DFT results

Q: What does DFT (r2SCAN) give for CuSi$_3$P$_4$ (I$\bar{4}$2m, tetragonal)?
A: The unit cell volume (16 atoms) is 286.2 Å³.

Task: estimate the DFT (r2SCAN) result for zinkosite (zinc sulfate).
Answer: unit cell volume (Z = 4) 274.1 Å³

Task: estimate the r2SCAN+rVV10 result for BiZn$_2$Mn$_2$GaTe$_4$ (R3m, rhombohedral).
Answer: unit cell volume (hexagonal axes) 897.0 Å³ and number of atoms in the cell 30

Task: estimate the DFT (PBEsol) result for SrCu$_2$GeP (I4mm, tetragonal).
Answer: unit cell volume 169.2 Å³ and number of atoms in the cell 10